{"formula": "Ti3W(PO4)6", "sg": "R3, No. 146", "case": "O vacancy defect (VO), 9b (0.02 0.82 0.05), allowed μ_i giving the lowest defect E_form", "xc": "r2SCAN with HSE06 band edges", "remark": "further charges may be stable", "formation energy (E_F = E_g/2) [eV]": 0.60}
{"formula": "LaYRh4", "sg": "F-43m, No. 216", "xc": "r2SCAN", "interband imaginary permittivity ε″ at 3 eV": 18, "interband imaginary permittivity ε″ at 5 eV": 9.2}
{"formula": "MgZr2Pd3", "sg": "P-3m1, No. 164", "xc": "r2SCAN", "reflectance at 450 nm [%]": 37, "reflectance at 550 nm [%]": 44, "reflectance at 633 nm [%]": 49, "reflectance at 650 nm [%]": 50}
{"formula": "β-K2CO3", "case": "Ca atom occupying a K lattice site (CaK), position 4a, x/a = 0, y/b = 0, z/c = 0", "xc": "r2SCAN with HSE06 band edges", "remark": "further charges may be stable", "number of unpaired electrons in the +1 charge state": 0.00, "number of unpaired electrons in the 0 charge state": 1}